When melt-quenched amorphous (SnO$_2$)$_{0.686}$(In$_2$O$_3$)$_{0.183}$(GeO$_2$)$_{0.13}$ is calculated with r²SCAN+rVV10 (remark: a learned potential made the glass), the density ρ is 6.44 g/cm^3. We ran r2SCAN meta-GGA on cubic Hf$_2$TcIr in #225 and found that its density ρ is 15.66 g/cm^3, its ΔE vs. competing phases is -88 meV atom⁻¹, its atomization energy per atom is 7.45 eV/atom and its density of states at the Fermi level is 0.15 per eV per atom. We ran r²SCAN+U on orthorhombic Fe$_2$O$_3$ (iron sesquioxide) in #74 and found that its density ρ is 4.82 g/cm^3 and its ΔE vs. competing phases is 38 meV atom⁻¹. In the lab, Fe2O3 (hematite, R-3c) shows a density of 5.26 g/cm³ (specific gravity). When orthorhombic NH$_4$CdBr$_3$ in #62 is calculated with r²SCAN+rVV10, the density ρ is 4.05 g/cm^3. When a-Co$_{65}$Nb$_6$B$_{29}$ (at.%) is calculated with r2SCAN meta-GGA (remark: a learned potential made the glass), the density ρ is 8.15 g/cm^3. We ran r²SCAN+U+rVV10 on VSbF2 in C2/m and found that its density ρ is 4.75 g/cm^3. We ran r²SCAN+rVV10 on melt-quenched amorphous Ge$_{12}$Si$_{15}$Se$_{73}$ (at.%) (remark: a learned potential made the glass) and found that its density ρ is 3.828 g/cm^3, its E-modulus is 13.833 GPa, its average atomic coordination is 2.543, its average bond length is 2.334 Å and its formation energy per atom (E$_{form}$) is -0.252 eV/atom. We ran r2SCAN meta-GGA on LiTaSe2 in P-6m2 and found that its density ρ is 7.710 g/cm^3, its mean nearest-neighbor separation is 2.649 Å, its lattice constant a is 3.480 Å, its unit-cell parameter c is 7.101 Å and its average Li-site bond length (6 nearest neighbors) is 2.748 Å. When tetragonal InAl$_2$P$_2$N in #119 is calculated with DFT (PBEsol), the density ρ is 3.842 g/cm^3, the mean nearest-neighbor separation is 2.201 Å, the lattice constant a is 3.746 Å, the unit-cell parameter c is 15.08 Å and the average N-site bond length (4 nearest neighbors) is 2.027 Å. We ran r²SCAN+rVV10 on melt-quenched amorphous In$_{18}$As$_{20}$Se$_{62}$ (at.%) (remark: a learned potential made the glass) and found that its density ρ is 4.90 g/cm^3. When Fe5Sb4 in I4/m is calculated with r2SCAN meta-GGA, the density ρ is 7.50 g/cm^3, the ΔE vs. competing phases is 86 meV atom⁻¹, the atomization energy per atom is 3.64 eV/atom and the density of states at the Fermi level is 0.55 per eV per atom. When LiMgN in Pnma is calculated with r²SCAN+rVV10, the density ρ is 2.44 g/cm^3, the ΔE vs. competing phases is -63 meV atom⁻¹ and the atomization energy per atom is 3.55 eV/atom. In the lab, LiMgN (antifluorite type) shows a density of 2.41 g/cm³. When triclinic Na$_9$Ho$_8$F$_{33}$ in #1 is calculated with r2SCAN meta-GGA, the density ρ is 5.40 g/cm^3 and the ΔE vs. competing phases is 35 meV atom⁻¹. We ran r²SCAN+rVV10 on monoclinic BaY$_2$Hf$_4$Se$_{12}$ in #12 (treated as non-magnetic) and found that its density ρ is 6.01 g/cm^3 and its atomization energy per atom is 5.48 eV/atom. When monoclinic ZrTi$_3$Se$_8$ in #8 is calculated with DFT (PBEsol), the density ρ is 5.855 g/cm^3, the mean nearest-neighbor separation is 2.577 Å, the lattice constant a is 10.36 Å, the cell length b is 7.458 Å, the unit-cell parameter c is 7.094 Å and the conventional unit-cell parameter β is 116.2 degrees. When monoclinic Rb$_2$GaAlSn$_4$ in #4 is calculated with r2SCAN meta-GGA, the density ρ is 5.03 g/cm^3, the ΔE vs. competing phases is 69 meV atom⁻¹ and the atomization energy per atom is 2.79 eV/atom. We ran DFT (PBEsol) on MoRhCo in P21/m and found that its density ρ is 11.09 g/cm^3, its mean nearest-neighbor separation is 2.533 Å, its lattice constant a is 4.564 Å, its cell length b is 4.173 Å, its unit-cell parameter c is 4.624 Å and its conventional unit-cell parameter β is 118.8 degrees. When TaMoN2 in P-6m2 is calculated with r2SCAN meta-GGA, the density ρ is 12.11 g/cm^3, the ΔE vs. competing phases is 131 meV atom⁻¹, the atomization energy per atom is 6.61 eV/atom and the density of states at the Fermi level is 0.46 per eV per atom. When monoclinic Ir$_{19}$Al$_{17}$Si$_{25}$ in #8 is calculated with r2SCAN meta-GGA, the density ρ is 8.68 g/cm^3, the atomization energy per atom is 5.78 eV/atom and the density of states at the Fermi level is 0.26 per eV per atom. We ran r2SCAN meta-GGA on trigonal Na$_4$CuCl$_5$ in #156 and found that its density ρ is 2.56 g/cm^3, its ΔE vs. competing phases is 43 meV atom⁻¹ and its atomization energy per atom is 3.23 eV/atom. When tetragonal MnSnVO$_6$ in #102 is calculated with r²SCAN+U+rVV10, the density ρ is 5.73 g/cm^3 and the ΔE vs. competing phases is 55 meV atom⁻¹. When orthorhombic Ca$_3$P$_2$ (tricalcium diphosphide) in #62 is calculated with r2SCAN meta-GGA, the density ρ is 2.41 g/cm^3 and the atomization energy per atom is 3.94 eV/atom. Measurements on Ca3P2 (trigonal, R3m) find a density of 2.51 g/cm³. We ran r²SCAN+rVV10 on melt-quenched amorphous Ge$_{32}$P$_{12}$Te$_{18}$S$_{38}$ (at.%) (remark: a learned potential made the glass) and found that its density ρ is 3.76 g/cm^3. We ran r2SCAN meta-GGA on SrZnBi₂ in I4/mmm and found that its density ρ is 7.90 g/cm^3, its ΔE vs. competing phases is 14 meV atom⁻¹, its atomization energy per atom is 2.48 eV/atom and its density of states at the Fermi level is 0.17 per eV per atom. When monoclinic Ni$_6$CdZnB$_4$ in #8 is calculated with r2SCAN meta-GGA, the density ρ is 8.20 g/cm^3, the ΔE vs. competing phases is 33 meV atom⁻¹, the atomization energy per atom is 4.83 eV/atom and the density of states at the Fermi level is 0.34 per eV per atom. We ran r2SCAN meta-GGA on orthorhombic BiSb$_5$Te$_8$ in #71 and found that its density ρ is 6.408 g/cm^3, its mean nearest-neighbor separation is 3.088 Å, its mean nearest-neighbour (NN) distance of bismuth for a coordination number of 6 is 3.153 Å and its mean nearest-neighbour (NN) distance of antimony for a coordination number of 6 is 3.100 Å. We ran r2SCAN meta-GGA on monoclinic Nb$_5$Fe in #12 and found that its density ρ is 8.499 g/cm^3, its mean nearest-neighbor separation is 2.758 Å, its lattice constant a is 10.29 Å, its cell length b is 3.267 Å, its unit-cell parameter c is 6.376 Å and its conventional unit-cell parameter β is 108.5 degrees. We ran r2SCAN meta-GGA on Sr2Pd6As in C2/m and found that its density ρ is 8.58 g/cm^3, its ΔE vs. competing phases is 58 meV atom⁻¹, its atomization energy per atom is 4.06 eV/atom and its density of states at the Fermi level is 0.51 per eV per atom. When melt-quenched amorphous Si$_{12}$Sb$_{24}$S$_{64}$ (at.%) is calculated with a learned potential (remark: the network and its density may be an artifact of the potential), the density ρ is 3.092 g/cm^3 and the atomic number density ρ$_0$ is 35.056 atoms/nm³. When zinc-blende cadmium(II) telluride is calculated with r²SCAN+rVV10, the density ρ is 5.75 g/cm^3 and the atomization energy per atom is 2.43 eV/atom. Experiment gives CdTe (F-43m) a density of 5.87 g/cm³ (zincblende) and a cohesive energy of 97 kcal/mol. We ran r2SCAN meta-GGA on orthorhombic MnFe$_2$ in #63 and found that its density ρ is 7.05 g/cm^3, its ΔE vs. competing phases is 161 meV atom⁻¹, its atomization energy per atom is 4.03 eV/atom and its density of states at the Fermi level is 0.61 per eV per atom. We ran r²SCAN+rVV10 on Cu₂HgSnTe₄ in I4̄ and found that its density ρ is 6.69 g/cm^3, its ΔE vs. competing phases is 5 meV atom⁻¹, its atomization energy per atom is 2.97 eV/atom and its density of states at the Fermi level is 0.04 per eV per atom. When Cu2HgSnTe4 (tetragonal, I-42m) is measured, the density is 6.81 g/cm³ (calculated from lattice parameters, X-ray diffraction).